r2SCAN meta-GGA run on Sc2ReTc3 (P63/mmc) finished: logarithmic average phonon frequency ω_log in r2SCAN = 14.2 meV, clean-limit London penetration depth (r2SCAN) = 64 nm, intrinsic coherence length ξ0 = 17 nm, superconducting gap variation over the Fermi surface (r2SCAN) = 57 %, r2SCAN product λ⟨ω²⟩ of EPC constant and mean square phonon frequency = 350 meV²